At the r2SCAN level, VCoAs (P21/m) shows a NN Co–As separation of 2.28 Å and a NN V–As separation of 2.49 Å.
According to r2SCAN, Hf2GeN4 (I-42d) has a low-frequency dielectric constant of 27.3.
According to r2SCAN, ZrTi2Rh3 (P4/mmm) has a real part of the dielectric function at 633 nm of -1.2 and an ε_2 at 633 nm of 20.
At the r2SCAN+rVV10 and r2SCAN level, GaAlSeS (P3m1) (remark: signs depend on the cell's orientation) shows a d15 of -1.3 pC/N, a d22 of 0.4 pC/N, a d31 of 0.7 pC/N and a d33 of -4.7 pC/N.
At the HSE06 level, InAlTe2 (Cm) shows a length of lattice vector a of 6.899 Å, a unit-cell parameter b of 12.67 Å, a cell length c of 6.865 Å, a density ρ of 5.068 g/cc, a ⟨d_NN⟩ of 2.768 Å and a ∠(a, c) of the conventional cell of 119.9 deg.
At the r2SCAN+rVV10 and r2SCAN level, C4H14F5N2Sc (Ibam) shows a Fröhlich polaron coupling constant for holes of 10.7 and an effective longitudinal optical phonon frequency of 46 meV.
At the r2SCAN+rVV10 level, Sm6US12 (R-3) shows a formation energy of -2.16 eV per atom.
According to r2SCAN, Zr3In on Si(110) has an interfacial energy of -0.34 J/m^2.
According to r2SCAN+U, MgFe4(PO4)4 (P-1) has a formation energy of -2.24 eV per atom.
At the HSE06 + SOC level, SbS2 (C2/m) shows an intrinsic conductivity normalised by the scattering time τ along the axis of highest σ at 900 K of 0.00062 ×10¹⁸ per Ω m s, a second-largest eigenvalue of the σ/τ tensor at zero doping and 900 K of 0.00039 ×10¹⁸ per Ω m s and a smallest eigenvalue of the σ/τ tensor at zero doping and 900 K of 5.6e-05 ×10¹⁸ per Ω m s.
At the r2SCAN level, RbVO2(SeO4)·3H2O (P21) shows an a-axis electron effective mass of 1.4 m_0, an electron effective mass along b of 27 m_0 and a m_e* (⊥ ab) of 44 m_0.
At the HSE06 level, Ba2PrUO6 (I4/m) (remark: 4f moments left out) shows a magnitude of the largest U magnetic moment within atomic spheres of 0.88 μB.
According to a dielectric-dependent hybrid + SOC, a LaScO3/BaHfxGe1−xO3 (x = 0.75) heterostructure, (001) orientation, at the in-plane lattice constant of BaHf0.75Ge0.25O3 has a valence band offset (first layer relative to the second layer) of 0.308 eV, a calculated bandgap of the first layer of 6.085 eV and a calculated bandgap of the second layer of 5.848 eV.
According to HSE06, Mg2CdZn2Se5 (Imm2) has a calculated energy gap of 2.45 eV.
At the r2SCAN shifted to the HSE06 gap level, PtRhF6 (P-1) shows a calculated optical absorption onset relative to E_g of 0.18 eV, an optical absorption edge at 10 μm⁻¹ (direct transitions only) of 3.07 eV, a 589 nm absorption coefficient due to k-conserving transitions of 0.00 per μm and an ideal solar cell efficiency for a 0.5 μm thick absorber with direct absorption only of 13.6 %.
According to HSE06 + SOC, hole carriers in Au3NbTe2Se2 (Cmm2) has a maximum PF/τ at 300 K of 5.9 ×10¹⁰ W/(m K² s), a maximum PF/τ at 600 K of 21 ×10¹⁰ W/(m K² s) and a maximum PF/τ at 900 K of 38 ×10¹⁰ W/(m K² s).
At the r2SCAN+rVV10 level, trigonal HfS2(0001) with a tetragonal Sn(110) overlayer shows a shortest interatomic distance across the interface of 3.00 Å and an interfacial dipole of -0.68 eV.
According to r2SCAN+rVV10, BaYAuTe3 (Cmcm) has an effective mass of holes in the a direction of 0.18 m_0, an effective mass of holes in the c direction of 0.70 m_0 and a m_h* along b of 0.87 m_0.
According to HSE06, Pb4AsI5 (C2/m) has a V/N of 40.7 Å³ per atom.
At the r2SCAN level, calcium selenite (P21) shows a n(Se 4p) per atom summed over filled states of 2.1, a centre of gravity of the occupied Se 4p states with respect to the top of the valence band of -4.74 eV, a n(O 2p) per atom summed over filled states of 5.0 and a centre of gravity of the occupied O 2p states with respect to the top of the valence band of -2.52 eV.
At the PBEsol level, Rb3Sc2AlSb3H3 (R3) shows a m_e* of 1.04 m_0.
At the r2SCAN level, Hf8Zn (I4/mmm) (remark: doubtful: it includes the strain energy of another functional's geometry) shows a formation energy of 0.03 eV per atom.
According to r2SCAN+rVV10, Fm-3m SrO(100) on P4mm BaTiO3(100) has an interface separation energy of 1.16 J/m^2, a shortest interatomic distance across the interface of 1.88 Å and an interfacial dipole of -2.61 eV.
According to r2SCAN, AuIn7 (Fm-3m) has a real part of the dielectric function at 633 nm of -38 and an ε_2 at 633 nm of 18.
According to r2SCAN, ZrRuIrIn (F-43m) has a Drude plasma frequency of 1.35 eV, an rms band velocity at the Fermi level of 3.83 ×10⁵ m/s and a bulk resistivity × electron mean free path of 119 ×10⁻¹⁶ Ω m².
According to r2SCAN+rVV10, cubic C(111) with a cubic Si(111) overlayer has a shortest interatomic distance across the interface of 1.95 Å.
According to r2SCAN, Ba3ScRu2O9 (P-3m1) has a n(Ba 5p) per atom summed over filled states of 5.9, an E_F-referenced center of mass of the occupied Ba 5p partial DOS of -11.69 eV, a n(Sc 3d) per atom summed over filled states of 1.3, an E_F-referenced center of mass of the occupied Sc 3d partial DOS of -4.01 eV, a n(Ru 4d) per atom summed over filled states of 5.8 and an E_F-referenced center of mass of the occupied Ru 4d partial DOS of -4.33 eV.
According to HSE06, spodiosite-type Ca2(AsO4)Cl has a calculated energy gap of 5.78 eV.
According to r2SCAN, CsOs(PO4)2 (P-3) has an average osmium spin moment with its induced spin polarisation included of 3 μB.
According to HSE06 + SOC, MgIn2SnAs4 (I-42m) has an intrinsic carrier density at 600 K of 2.1e+15 cm⁻³ and an intrinsic carrier density at 900 K of 6.9e+16 cm⁻³.
At the r2SCAN level, K3LiIrO4 (C2/c) shows a formation energy relative to the convex hull of 0.0 meV/atom, a cohesion energy of 4.03 eV per atom, a density ρ of 4.31 g/cc and a formation energy per atom including spin-orbit coupling of -1.517 eV per atom.
At the r2SCAN level, SrZrTeO6 (P312) shows a conduction-band effective mass parallel to the ab plane of 0.53 m_0 and a m_e* along c of 0.91 m_0.